When Ba$_3$Tm$_2$O$_5$F$_2$ [I4/mmm] is calculated with r2SCAN meta-GGA, the in-plane (ab) electron effective mass is 0.53 m_e and the m$_e$*[001] is 0.64 m_e.
We ran r2SCAN meta-GGA on TlCaHfF$_7$ [Cmcm] and found that its electron effective mass m$_e$* along the a direction is 0.85 m_e, its m$_e$*[001] is 1.0 m_e and its electron effective mass along [010] is 2.2 m_e.
We ran r²SCAN+U on alpha-Mn2V2O7 [P-1] and found that its electron effective mass along an axis tilted 11 degrees from [01$\bar{1}$] is 3.5 m_e, its electron effective mass along an axis tilted 28 degrees from [1$\bar{1}$0] is 9.1 m_e and its electron effective mass along an axis tilted 19 degrees from [111] is 18 m_e.
We ran r²SCAN+rVV10 on TlC$_6$OF$_5$ [P$\bar{1}$] and found that its electron effective mass along an axis tilted 28 degrees from [110] is 0.60 m_e, its electron effective mass along an axis tilted 21 degrees from [1$\bar{1}$0] is 0.67 m_e and its m$_e$* (6° from [001]) is 0.92 m_e.
When Li$_2$SrP$_2$O$_7$ [R32] is calculated with r2SCAN meta-GGA, the in-plane (ab) electron effective mass is 0.61 m_e and the m$_e$*[001] is 0.62 m_e.
We ran r²SCAN+rVV10 on CsRb$_2$BP$_2$ [C2/c] and found that its electron effective mass along [010] is 0.48 m_e, its m$_e$* at 8° from the ab-plane normal is 0.55 m_e and its electron effective mass at 8° from the a axis is 0.70 m_e.
We ran r2SCAN meta-GGA on Sr$_2$BiTaO$_6$ [C2/m] and found that its m$_e$* (⊥ ab) is 0.43 m_e, its electron effective mass along [010] is 0.46 m_e and its electron effective mass m$_e$* along the a direction is 1.0 m_e.
When Al$_3$BC [P6$_3$/mmc] is calculated with r2SCAN meta-GGA, the in-plane (ab) electron effective mass is 0.23 m_e and the m$_e$*[001] is 0.46 m_e.